[r2SCAN with HSE06 band edges] zincospiroffite (Zn2Te3O8), point defect Zn_{Te}, 4e site (0, 0.87, 0.25) (remark: further charges may be stable): zero-phonon energy for electron capture at a centre of charge -1 = 3.25 eV, lattice reorganization energy λ (e⁻ capture, initial q = -1) = 1.02 eV, mean phonon energy of the q → q − 1 electron-capture transition with q = -1 = 59 meV, lower-bound Huang-Rhys factor for capture of an electron by the defect with charge -1 = 17.5, classical ΔE_b for nonradiative electron capture at charge -1 = 1.21 eV, peak emission energy E_em for electron capture at charge -1 (if radiative) = 2.23 eV
[r2SCAN+DMFT at 600 K with a fixed double counting, paramagnetic] orthorhombic Ca2CoRh4B4 (No. 69), double counting: fixed, bands: r2scan, kelvin: 600: paramagnetic DMFT band gap = 0.0 eV, m*/m_DFT from DMFT = 1.11, γ per formula unit (DMFT) = 9.3 mJ/(mol K²), largest PM-state long-lived site magnetic moment along one axis calculated with DMFT = 0.10 μ_B, maximum instantaneous local moment along a single axis (DMFT) = 1.37 μ_B